[r²SCAN] tetragonal IrNb4Ta5 in P4/mmm, No. 123: energy above the hull (EAH) = 75 meV per atom, cohesive energy (E_coh) = 7.41 eV per atom, electronic DOS g(E_F) = 1.10 per eV per atom, Sommerfeld constant without mass enhancement = 26.0 mJ/(mol K²), mass density = 13.85 g/cm3, SOC-corrected formation energy = -0.149 eV per atom
[r²SCAN] trigonal Mn8Mo3Nb in P3m1, No. 156: energy above the hull (EAH) = 86 meV per atom, cohesive energy (E_coh) = 4.04 eV per atom, electronic DOS g(E_F) = 0.53 per eV per atom, Sommerfeld constant without mass enhancement = 15.1 mJ/(mol K²), mass density = 8.16 g/cm3
[r²SCAN] tetragonal AlRh4Sc5 in P4/mmm, No. 123: energy above the hull (EAH) = 12 meV per atom, cohesive energy (E_coh) = 5.50 eV per atom, electronic DOS g(E_F) = 0.34 per eV per atom, Sommerfeld constant without mass enhancement = 8.0 mJ/(mol K²), mass density = 6.44 g/cm3
[r²SCAN] monoclinic Fe4Ti3As4 in Pm, No. 6: energy above the hull (EAH) = 38 meV per atom, cohesive energy (E_coh) = 4.58 eV per atom, electronic DOS g(E_F) = 0.40 per eV per atom, Sommerfeld constant without mass enhancement = 10.4 mJ/(mol K²), mass density = 6.63 g/cm3
[r²SCAN] tetragonal Nb4Ta3 in I4/mmm, No. 139: energy above the hull (EAH) = 8 meV per atom, cohesive energy (E_coh) = 7.08 eV per atom, electronic DOS g(E_F) = 1.30 per eV per atom, Sommerfeld constant without mass enhancement = 21.49 mJ/(mol K²), mass density = 12.03 g/cm3, SOC-corrected formation energy = 0.000 eV per atom
[r²SCAN] orthorhombic Fe5MnV6 in Immm, No. 71: energy above the hull (EAH) = 43 meV per atom, cohesive energy (E_coh) = 4.63 eV per atom, electronic DOS g(E_F) = 0.64 per eV per atom, Sommerfeld constant without mass enhancement = 18.2 mJ/(mol K²), mass density = 6.87 g/cm3
[r²SCAN] rhombohedral AlAg6F12 in R-3, No. 148: energy above the hull (EAH) = 10 meV per atom, cohesive energy (E_coh) = 3.47 eV per atom, electronic DOS g(E_F) = 0.21 per eV per atom, Sommerfeld constant without mass enhancement = 9.3 mJ/(mol K²), mass density = 5.69 g/cm3
[r²SCAN] orthorhombic Ni3La2Si in Fmmm, No. 69: energy above the hull (EAH) = 75 meV per atom, cohesive energy (E_coh) = 4.87 eV per atom, electronic DOS g(E_F) = 0.62 per eV per atom, Sommerfeld constant without mass enhancement = 8.82 mJ/(mol K²), mass density = 6.74 g/cm3
[r2SCAN+U] monoclinic Mn8Ca7SrO23 in Pm, No. 6: energy above the hull (EAH) = 42 meV per atom, electronic DOS g(E_F) = 0.08 per eV per atom, Sommerfeld constant without mass enhancement = 7.4 mJ/(mol K²), mass density = 4.59 g/cm3
[r²SCAN] TiSnS2 in R-3m: energy above the hull (EAH) = 35 meV per atom, cohesive energy (E_coh) = 4.58 eV per atom, electronic DOS g(E_F) = 0.57 per eV per atom, Sommerfeld constant without mass enhancement = 5.40 mJ/(mol K²), mass density = 4.51 g/cm3, SOC-corrected formation energy = -1.110 eV per atom
[r²SCAN] monoclinic Ir6FeV3 in P2_1/m, No. 11: energy above the hull (EAH) = 51 meV per atom, cohesive energy (E_coh) = 6.61 eV per atom, electronic DOS g(E_F) = 0.56 per eV per atom, Sommerfeld constant without mass enhancement = 13.2 mJ/(mol K²), mass density = 16.56 g/cm3, SOC-corrected formation energy = -0.468 eV per atom
[r²SCAN] rhombohedral Ru2Fr3O8 in R-3m, No. 166: energy above the hull (EAH) = 0.0 meV per atom, electronic DOS g(E_F) = 0.74 per eV per atom, Sommerfeld constant without mass enhancement = 22.6 mJ/(mol K²), mass density = 5.73 g/cm3, SOC-corrected formation energy = -1.363 eV per atom
[r²SCAN] tetragonal ZrHf4N4 in I4/m, No. 87: energy above the hull (EAH) = 46 meV per atom, cohesive energy (E_coh) = 7.31 eV per atom, electronic DOS g(E_F) = 0.42 per eV per atom, Sommerfeld constant without mass enhancement = 8.82 mJ/(mol K²), mass density = 12.24 g/cm3, SOC-corrected formation energy = -1.721 eV per atom
[r²SCAN] tetragonal Sn3InIr4La2 in P-4m2, No. 115: energy above the hull (EAH) = 13 meV per atom, cohesive energy (E_coh) = 5.50 eV per atom, electronic DOS g(E_F) = 0.66 per eV per atom, Sommerfeld constant without mass enhancement = 15.6 mJ/(mol K²), mass density = 11.5 g/cm3, SOC-corrected formation energy = -0.638 eV per atom
[r²SCAN] orthorhombic Ni8Si2As in Immm, No. 71: energy above the hull (EAH) = 56 meV per atom, cohesive energy (E_coh) = 4.82 eV per atom, electronic DOS g(E_F) = 0.47 per eV per atom, Sommerfeld constant without mass enhancement = 12.2 mJ/(mol K²), mass density = 8.18 g/cm3
[r²SCAN] tetragonal InZr in P4/mmm, No. 123: energy above the hull (EAH) = 0.0 meV per atom, cohesive energy (E_coh) = 4.48 eV per atom, electronic DOS g(E_F) = 0.58 per eV per atom, Sommerfeld constant without mass enhancement = 2.72 mJ/(mol K²), mass density = 7.80 g/cm3
[r²SCAN] rhombohedral Fe17Dy2N3 in R-3m, No. 166: energy above the hull (EAH) = 114 meV per atom, electronic DOS g(E_F) = 0.42 per eV per atom, Sommerfeld constant without mass enhancement = 21.6 mJ/(mol K²), mass density = 8.00 g/cm3, net magnetisation without the 4f contribution = 44.29 μB per formula unit
[r²SCAN] cubic AuCo4Sc in F-43m, No. 216: energy above the hull (EAH) = 104 meV per atom, cohesive energy (E_coh) = 4.58 eV per atom, electronic DOS g(E_F) = 0.90 per eV per atom, Sommerfeld constant without mass enhancement = 12.78 mJ/(mol K²), mass density = 9.93 g/cm3, SOC-corrected formation energy = -0.192 eV per atom
[r²SCAN] W3CrB4 in Amm2: energy above the hull (EAH) = 0.0 meV per atom, cohesive energy (E_coh) = 6.91 eV per atom, electronic DOS g(E_F) = 0.39 per eV per atom, Sommerfeld constant without mass enhancement = 7.44 mJ/(mol K²), mass density = 13.44 g/cm3, SOC-corrected formation energy = -0.375 eV per atom
[r²SCAN] monoclinic Ta3ZrN6 in P2_1/m, No. 11: energy above the hull (EAH) = 27 meV per atom, cohesive energy (E_coh) = 7.21 eV per atom, electronic DOS g(E_F) = 0.17 per eV per atom, Sommerfeld constant without mass enhancement = 3.9 mJ/(mol K²), mass density = 10.88 g/cm3, SOC-corrected formation energy = -1.377 eV per atom
[r²SCAN] orthorhombic Fe5As in Cmmm, No. 65: energy above the hull (EAH) = 40 meV per atom, cohesive energy (E_coh) = 4.37 eV per atom, electronic DOS g(E_F) = 0.66 per eV per atom, Sommerfeld constant without mass enhancement = 9.36 mJ/(mol K²), mass density = 7.97 g/cm3
[r²SCAN] rhombohedral Ni3Mn2Ge in R-3m, No. 166: energy above the hull (EAH) = 9 meV per atom, cohesive energy (E_coh) = 4.35 eV per atom, electronic DOS g(E_F) = 0.62 per eV per atom, Sommerfeld constant without mass enhancement = 8.82 mJ/(mol K²), mass density = 7.92 g/cm3
[r²SCAN] monoclinic Pd8Mn2Hf in C2/m, No. 12: energy above the hull (EAH) = 47 meV per atom, cohesive energy (E_coh) = 4.69 eV per atom, electronic DOS g(E_F) = 0.44 per eV per atom, Sommerfeld constant without mass enhancement = 11.6 mJ/(mol K²), mass density = 11.25 g/cm3, SOC-corrected formation energy = -0.538 eV per atom
[r²SCAN] triclinic ordered Zn2Ga2.5Al0.5 in P-1, No. 2: energy above the hull (EAH) = 86 meV per atom, cohesive energy (E_coh) = 2.28 eV per atom, electronic DOS g(E_F) = 0.27 per eV per atom, Sommerfeld constant without mass enhancement = 3.20 mJ/(mol K²), mass density = 6.14 g/cm3